* K3O5RbSb2 (Cm, #8): r²SCAN electron DOS effective mass 3.9 m_e, conduction band effective density of states Nc at 300 K 2e+20 cm^-3, spacing of the two lowest CBs 0.18 eV, hole effective mass mp* 5.2 m_e, hole DOS mass mdh 5.1 m_e, 300 K effective density of valence-band states NV 2.8e+20 cm^-3
* Ba2Li2PSb (P-6m2, #187): r2SCAN+rVV10 electron DOS effective mass 1.2 m_e, conduction band effective density of states Nc at 300 K 3.2e+19 cm^-3, spacing of the two lowest CBs 0.32 eV, hole effective mass mp* 0.47 m_e, hole DOS mass mdh 0.74 m_e, 300 K effective density of valence-band states NV 1.6e+19 cm^-3
* CuF7FeNa2 (Cc, #9): r2SCAN+U electron DOS effective mass 15 m_e, conduction band effective density of states Nc at 300 K 1.4e+21 cm^-3, ΔE to next CB (same spin) 0.00 eV, hole effective mass mp* 9.3 m_e, hole DOS mass mdh 11 m_e, 300 K effective density of valence-band states NV 9.2e+20 cm^-3
* C6H6N6O3 (P21/m, #11): r2SCAN+rVV10 electron DOS effective mass 14 m_e, conduction band effective density of states Nc at 300 K 1.4e+21 cm^-3, spacing of the two lowest CBs 0.02 eV, hole effective mass mp* 3.4 m_e, hole DOS mass mdh 4.0 m_e, 300 K effective density of valence-band states NV 2e+20 cm^-3
* AsBa3N (P63/mmc, #194): r2SCAN+rVV10 electron DOS effective mass 0.75 m_e, conduction band effective density of states Nc at 300 K 1.6e+19 cm^-3, spacing of the two lowest CBs 0.00 eV, hole effective mass mp* 0.37 m_e, hole DOS mass mdh 0.38 m_e, 300 K effective density of valence-band states NV 5.8e+18 cm^-3
* Cs2KAlAs2 (Ibam): r2SCAN+rVV10 electron DOS effective mass 0.21 m_e, conduction band effective density of states Nc at 300 K 2.4e+18 cm^-3, spacing of the two lowest CBs 0.28 eV, hole effective mass mp* 1.1 m_e, hole DOS mass mdh 1.8 m_e, 300 K effective density of valence-band states NV 6.1e+19 cm^-3
* Br3CsP (P-1, #2): r2SCAN+rVV10 electron DOS effective mass 1.1 m_e, conduction band effective density of states Nc at 300 K 3.1e+19 cm^-3, spacing of the two lowest CBs 0.64 eV, hole effective mass mp* 1.2 m_e, hole DOS mass mdh 1.7 m_e, 300 K effective density of valence-band states NV 5.4e+19 cm^-3
* Cl6InSnTi (C2, #5): r2SCAN+U+rVV10 electron DOS effective mass 8.6 m_e, conduction band effective density of states Nc at 300 K 6.3e+20 cm^-3, ΔE to next CB (same spin) 0.01 eV, absolute energy difference between the majority- and minority-spin conduction band edges 0.58 eV, hole effective mass mp* 2.5 m_e, hole DOS mass mdh 1.7 m_e
* Cd2F8LiMo (Cmmm, #65): r2SCAN+U electron DOS effective mass 0.36 m_e, conduction band effective density of states Nc at 300 K 5.5e+18 cm^-3, ΔE to next CB (same spin) 2.17 eV, absolute energy difference between the majority- and minority-spin conduction band edges 0.15 eV, hole effective mass mp* 8.8 m_e, hole DOS mass mdh 8.5 m_e
* F2KTl (P21/m, #11): r²SCAN electron DOS effective mass 1.3 m_e, conduction band effective density of states Nc at 300 K 3.7e+19 cm^-3, spacing of the two lowest CBs 0.30 eV, hole effective mass mp* 0.92 m_e, hole DOS mass mdh 1.9 m_e, 300 K effective density of valence-band states NV 6.6e+19 cm^-3
* CeHf3O8 (P-1, #2): r²SCAN electron DOS effective mass 39 m_e, conduction band effective density of states Nc at 300 K 6.2e+21 cm^-3, spacing of the two lowest CBs 0.00 eV, hole effective mass mp* 3.9 m_e, hole DOS mass mdh 6.8 m_e, 300 K effective density of valence-band states NV 4.5e+20 cm^-3
* C2La2N4O (C2/c, #15): r²SCAN electron DOS effective mass 2.7 m_e, conduction band effective density of states Nc at 300 K 1.1e+20 cm^-3, spacing of the two lowest CBs 0.19 eV, hole effective mass mp* 2.0 m_e, hole DOS mass mdh 5.1 m_e, 300 K effective density of valence-band states NV 2.9e+20 cm^-3
* CuS4Sc2Tl (Cmcm, #63): r²SCAN electron DOS effective mass 0.97 m_e, conduction band effective density of states Nc at 300 K 2.4e+19 cm^-3, spacing of the two lowest CBs 0.00 eV, hole effective mass mp* 0.68 m_e, hole DOS mass mdh 0.79 m_e, 300 K effective density of valence-band states NV 1.8e+19 cm^-3
* AuBi2NpO8 (P-1, #2): r²SCAN electron DOS effective mass 31 m_e, conduction band effective density of states Nc at 300 K 4.4e+21 cm^-3, spacing of the two lowest CBs 0.46 eV, hole effective mass mp* 1.6 m_e, hole DOS mass mdh 2.6 m_e, 300 K effective density of valence-band states NV 1.1e+20 cm^-3
* weissbergite (S2SbTl) (P-1, #2): r2SCAN+rVV10 electron DOS effective mass 1.7 m_e, conduction band effective density of states Nc at 300 K 5.4e+19 cm^-3, spacing of the two lowest CBs 0.01 eV, hole effective mass mp* 0.59 m_e, hole DOS mass mdh 0.95 m_e, 300 K effective density of valence-band states NV 2.3e+19 cm^-3
* C11H14Ag2I3NS2 (P-1, #2): r2SCAN+rVV10 electron DOS effective mass 7.9 m_e, conduction band effective density of states Nc at 300 K 5.6e+20 cm^-3, spacing of the two lowest CBs 0.01 eV, hole effective mass mp* 3.9 m_e, hole DOS mass mdh 6.2 m_e, 300 K effective density of valence-band states NV 3.8e+20 cm^-3
* AcAgMgP2 (P3m1, #156): r²SCAN electron DOS effective mass 1.6 m_e, conduction band effective density of states Nc at 300 K 5.2e+19 cm^-3, spacing of the two lowest CBs 1.34 eV, hole effective mass mp* 0.48 m_e, hole DOS mass mdh 0.93 m_e, 300 K effective density of valence-band states NV 2.2e+19 cm^-3
* B3Se10Tl3 (P-1, #2): r²SCAN electron DOS effective mass 1.7 m_e, conduction band effective density of states Nc at 300 K 5.6e+19 cm^-3, spacing of the two lowest CBs 0.00 eV, hole effective mass mp* 1.9 m_e, hole DOS mass mdh 3.1 m_e, 300 K effective density of valence-band states NV 1.4e+20 cm^-3
* CrH7Na3 (Cm, #8): r²SCAN electron DOS effective mass 2.8 m_e, conduction band effective density of states Nc at 300 K 1.2e+20 cm^-3, ΔE to next CB (same spin) 0.37 eV, hole effective mass mp* 27 m_e, hole DOS mass mdh 20 m_e, 300 K effective density of valence-band states NV 2.2e+21 cm^-3
* InAlO3 (P63/mmc): r²SCAN electron DOS effective mass 0.30 m_e, conduction band effective density of states Nc at 300 K 4e+18 cm^-3, spacing of the two lowest CBs 1.45 eV, hole effective mass mp* 2.0 m_e, hole DOS mass mdh 6.2 m_e, 300 K effective density of valence-band states NV 3.9e+20 cm^-3
* Cl6HoNaRb2 (I4/m, #87): r2SCAN+rVV10 electron DOS effective mass 4.4 m_e, conduction band effective density of states Nc at 300 K 2.3e+20 cm^-3, spacing of the two lowest CBs 0.00 eV, hole effective mass mp* 3.4 m_e, hole DOS mass mdh 9.6 m_e, 300 K effective density of valence-band states NV 7.4e+20 cm^-3
* LiTaTeO6 (R3): r²SCAN electron DOS effective mass 1.4 m_e, conduction band effective density of states Nc at 300 K 4.1e+19 cm^-3, spacing of the two lowest CBs 1.93 eV, hole effective mass mp* 4.0 m_e, hole DOS mass mdh 9.9 m_e, 300 K effective density of valence-band states NV 7.8e+20 cm^-3
* Br4GdH2Sc (P-6m2, #187): r2SCAN+rVV10 electron DOS effective mass 17 m_e, conduction band effective density of states Nc at 300 K 1.7e+21 cm^-3, ΔE to next CB (same spin) 0.00 eV, hole effective mass mp* 2.7 m_e, hole DOS mass mdh 3.9 m_e, 300 K effective density of valence-band states NV 1.9e+20 cm^-3
* CaCsF6Pd (Imma, #74): r²SCAN electron DOS effective mass 8.7 m_e, conduction band effective density of states Nc at 300 K 6.4e+20 cm^-3, ΔE to next CB (same spin) 0.04 eV, hole effective mass mp* 2.7 m_e, hole DOS mass mdh 11 m_e, 300 K effective density of valence-band states NV 8.6e+20 cm^-3
* Br5Ga2Sc (C2/c, #15): r2SCAN+rVV10 electron DOS effective mass 2.4 m_e, conduction band effective density of states Nc at 300 K 9.4e+19 cm^-3, spacing of the two lowest CBs 0.08 eV, hole effective mass mp* 1.8 m_e, hole DOS mass mdh 4.6 m_e, 300 K effective density of valence-band states NV 2.5e+20 cm^-3
* AlF6MnTl (Imma, #74): r2SCAN+U electron DOS effective mass 4.4 m_e, conduction band effective density of states Nc at 300 K 2.3e+20 cm^-3, ΔE to next CB (same spin) 0.34 eV, hole DOS mass mdh 26 m_e, 300 K effective density of valence-band states NV 3.4e+21 cm^-3, E(VB) − E(VB−1) in the spin channel of the valence-band maximum 0.26 eV
* AsFrPb (R3m, #160): r2SCAN+rVV10 electron DOS effective mass 0.70 m_e, conduction band effective density of states Nc at 300 K 1.5e+19 cm^-3, spacing of the two lowest CBs 1.24 eV, hole effective mass mp* 0.38 m_e, hole DOS mass mdh 1.5 m_e, 300 K effective density of valence-band states NV 4.4e+19 cm^-3
* TlFe3(CO3)4 (C2): r2SCAN+U electron DOS effective mass 7.4 m_e, conduction band effective density of states Nc at 300 K 5e+20 cm^-3, ΔE to next CB (same spin) 0.07 eV, hole effective mass mp* 45 m_e, hole DOS mass mdh 15 m_e, 300 K effective density of valence-band states NV 1.4e+21 cm^-3